β-cristobalite SiO2 in I-42d, uniaxially strained by -2% along [110]
functional: DFT-r2SCAN
energy relative to the unstrained cell: 1.342 meV/atom
uniaxial stress, positive in tension: -1.008 GPa

Cd1 Nb2 O6 in C2/m, biaxial ε_∥ = -3.6%, (001) plane
functional: DFT (LDA)
energy relative to the unstrained cell: 25.23 meV/atom
mean in-plane stress, positive in tension: -8.674 GPa

Al1 Ga2 Te3 in C2/m, uniaxially strained by -1.2% along [010]
functional: rVV10
energy relative to the unstrained cell: 0.794 meV/atom
uniaxial stress, positive in tension: -0.678 GPa

GdTaO4 in P2/c, +3% shear strain between [010] and [100]
functional: PET-OMat-S (machine-learned potential)
energy relative to the unstrained cell: 2.299 meV/atom
shear stress: 1.885 GPa

Cs2 I6 Po1 in Fm-3m, biaxial ε_∥ = +4.5%, (110) plane
functional: optB88-vdW
energy relative to the unstrained cell: 13.83 meV/atom
mean in-plane stress, positive in tension: 0.938 GPa

Cu1 Nb1 O3 in P2_1/c, biaxial ε_∥ = +1%, (001) plane
functional: MACE-MPA-0+D3(BJ) (machine-learned potential)
energy relative to the unstrained cell: 1.502 meV/atom
mean in-plane stress, positive in tension: 2.079 GPa

Br2 Cl4 In1 Li1 Na2 in P1, uniaxially strained by -0.8% along [100]
functional: DFT-PBEsol
energy relative to the unstrained cell: 0.154 meV/atom
uniaxial stress, positive in tension: -0.234 GPa

O3 Sn1 Sr1 in Imma, under +6.75% shear between [001] and [100]
functional: r2SCAN+D3(BJ)-ATM
energy relative to the unstrained cell: 10.40 meV/atom
shear stress: 4.157 GPa

Al1 P1 Si1 in P3m1, -4.5% biaxial (0001) strain at constant perpendicular cell length
functional: PET-MAD-S 1.6+D3(BJ) (machine-learned potential)
energy relative to the unstrained cell: 59.31 meV/atom
mean in-plane stress, positive in tension: -11.60 GPa

D019 Fe3Ga in P63/mmc, +3% biaxial strain in the (0001) plane, other dimensions held
functional: DFT-PBEsol
remark: doubtful
energy relative to the unstrained cell: 24.50 meV/atom

O8 Si2 Sn1 Zr1 in I-4, biaxial ε_∥ = -1.5%, (001) plane
functional: MS-B86bl
energy relative to the unstrained cell: 6.850 meV/atom
mean in-plane stress, positive in tension: -6.927 GPa

As2 Cu1 Ga3 Te2 in P-4m2, biaxial ε_∥ = +1%, (110) plane
functional: DFT-r2SCAN
energy relative to the unstrained cell: 1.476 meV/atom
mean in-plane stress, positive in tension: 0.937 GPa

Mo3 S7 Sn1 Te1 in P3m1, under +1.5% shear between [1-100] and [0001]
functional: PET-OMat-S+D3(BJ) (machine-learned potential)
energy relative to the unstrained cell: 0.166 meV/atom
shear stress: 0.189 GPa

Sc1 Te2 in Immm, uniaxially strained by +1% along [010]
functional: DFT-r2SCAN
remark: doubtful
energy relative to the unstrained cell: 0.872 meV/atom

Ti7MnGe4 in C2/m, -0.8% biaxial strain in the (001) plane
functional: PET-OMAD-S (machine-learned potential)
energy relative to the unstrained cell: 2.069 meV/atom
mean in-plane stress, positive in tension: -2.746 GPa

WPt2Cu in P4/mmm, +1.5% biaxial strain in the (100) plane
functional: EAM (force field)
energy relative to the unstrained cell: 5.962 meV/atom
mean in-plane stress, positive in tension: 4.265 GPa

Ag3 Cu4 in I4/mmm, biaxial ε_∥ = -1%, (001) plane
functional: PET-OMat-S (machine-learned potential)
energy relative to the unstrained cell: 0.384 meV/atom
mean in-plane stress, positive in tension: -0.417 GPa

C1 V2 Zr1 in Cmcm, biaxial ε_∥ = -2.4%, (010) plane
functional: PET-OMat-S (machine-learned potential)
energy relative to the unstrained cell: 17.31 meV/atom
mean in-plane stress, positive in tension: -9.060 GPa

rock-salt NaF, biaxial ε_∥ = +0.8%, (001) plane
functional: SevenNet-l3i5 (machine-learned potential)
energy relative to the unstrained cell: 0.472 meV/atom
mean in-plane stress, positive in tension: 0.716 GPa

Al1 B1 N2 in P-4m2, biaxial ε_∥ = +0.75%, (110) plane
functional: PET-MAD-S 1.6 (machine-learned potential)
energy relative to the unstrained cell: 1.368 meV/atom
mean in-plane stress, positive in tension: 3.579 GPa

F6 In1 Sb1 in R-3, biaxial ε_∥ = -1.5%, (0001) plane
functional: DFT-r2SCAN
energy relative to the unstrained cell: 0.994 meV/atom
mean in-plane stress, positive in tension: -0.201 GPa

Ca1 Cl1 O2 Sb1 in P2_1/m, biaxial ε_∥ = -2%, (001) plane
functional: DFT-PBEsol
energy relative to the unstrained cell: 4.255 meV/atom
mean in-plane stress, positive in tension: -1.852 GPa

Ca1 O6 P1 Pd1 in P312, -3.6% biaxial (0001) strain at constant perpendicular cell length
functional: PET-OMat-S (machine-learned potential)
energy relative to the unstrained cell: 39.12 meV/atom
mean in-plane stress, positive in tension: -16.11 GPa

Ba1 Cu1 P1 S4 in I-4, biaxial ε_∥ = +1.5%, (001) plane
functional: DFT-PBEsol
energy relative to the unstrained cell: 1.351 meV/atom
mean in-plane stress, positive in tension: 0.619 GPa

Au4 Pt4 Zr1 in I4/mmm, under +2.25% shear between [100] and [001]
functional: PET-OMat-S (machine-learned potential)
energy relative to the unstrained cell: 1.556 meV/atom
shear stress: 1.312 GPa

8H-SiC, under +3.6% shear between [11-20] and [1-100]
functional: GFN1-xTB (tight binding)
energy relative to the unstrained cell: 6.245 meV/atom
shear stress: 4.923 GPa

Cu5 Ge1 in R32, uniaxially strained by +0.75% along [11-20]
functional: PET-OMat-S (machine-learned potential)
energy relative to the unstrained cell: 0.167 meV/atom
uniaxial stress, positive in tension: 0.623 GPa

Rh3 Sb1 in Pm-3m, biaxial ε_∥ = -1.2%, (001) plane
functional: PET-OMat-S (machine-learned potential)
energy relative to the unstrained cell: 4.802 meV/atom
mean in-plane stress, positive in tension: -4.222 GPa

D022 VAl3, +1% biaxial (110) strain at constant perpendicular cell length
functional: HISS
energy relative to the unstrained cell: 3.206 meV/atom
mean in-plane stress, positive in tension: 3.526 GPa

Ga3 In1 P2 Sb2 in Pm, uniaxially strained by -1.5% along [100]
functional: DFT-HSE06
energy relative to the unstrained cell: 2.275 meV/atom
uniaxial stress, positive in tension: -1.903 GPa

As3 Nb3 P1 Sb2 Ta3 in C2, biaxial ε_∥ = -2.25%, (001) plane
functional: r2SCAN+SOC
energy relative to the unstrained cell: 23.25 meV/atom
mean in-plane stress, positive in tension: -9.424 GPa

GeSe in R-3m, +3.6% shear strain between [1-100] and [11-20]
functional: rVV10
energy relative to the unstrained cell: 3.389 meV/atom
shear stress: 1.185 GPa